First-principles data

Q: What does MACE-MPA-0 (machine-learned potential) give for tetragonal AuCu₂Zn (I4̄m2)?
A: The cell volume is 112.4 Å³ and the number of formula units Z is 2.

Task: estimate the TPSS result for orthorhombic BaCa₃O₄ (Cmmm).
Answer: unit cell volume 253.9 Å³ and number of formula units Z 2

Task: estimate the PET-OMat-S (machine-learned potential) result for tetragonal IrAuSn₄ (P4/mmm).
Answer: conventional cell volume (Z = 1) 143.1 Å³

Task: estimate the r²SCAN result for Na2OsCl6 (P21/c).
Answer: volume of the unit cell (18 atoms) 427.7 Å³ and volume per atom 23.76 Å³

Q: What does r2SCANh give for tetragonal Pb₁₆PdZr₄Ti₁₁O₄₈ (I4mm)?
A: The conventional cell volume (Z = 2) is 2104 Å³.

Task: estimate the r²SCAN result for tetragonal LiPd₂Ga (I4/mmm).
Answer: volume of the unit cell (Z = 2) 108.2 Å³

Q: What does MEAM (force field) give for Mg (Im-3m)?
A: The unit-cell volume (2 atoms) is 45.66 Å³.

Task: estimate the HSE result for orthorhombic PtGe₂ (Pnnm).
Answer: volume of the conventional unit cell 105.1 Å³ and number of formula units Z 2

Q: What does GGA-PBEsol give for tetragonal Ru₄NiAu (P4/mmm)?
A: The cell volume is 81.42 Å³ and the number of atoms in the cell is 6.

Task: estimate the GGA-PBEsol result for FePt2Ge (Fm-3m).
Answer: volume of the unit cell 230.7 Å³ and number of formula units Z 4

Q: What does r2SCAN+rVV10 give for monoclinic Ba₂(O₂)F₂ (C2/m)?
A: The unit cell volume (Z = 2) is 212.8 Å³.

Q: What does GGA-PBE give for tetragonal B₂NP (P4̄m2)?
A: The volume of the unit cell (Z = 1) is 35.07 Å³.

Task: estimate the r²SCAN result for Hf3Ta2NbN6 (P3m1).
Answer: unit cell volume 132.5 Å³ and number of formula units Z 1

Task: estimate the r²SCAN result for tetragonal La₃V₂N₆ (I4/mmm).
Answer: volume of the unit cell 304.3 Å³ and number of formula units Z 2

Task: estimate the LDA+U result for rhombohedral VSiO₂ (R3̄m).
Answer: unit cell volume (hexagonal axes) 113.4 Å³ and number of atoms in the cell 12

Task: estimate the MS2 result for rock-salt InP (Fm3̄m).
Answer: unit cell volume (8 atoms) 163.4 Å³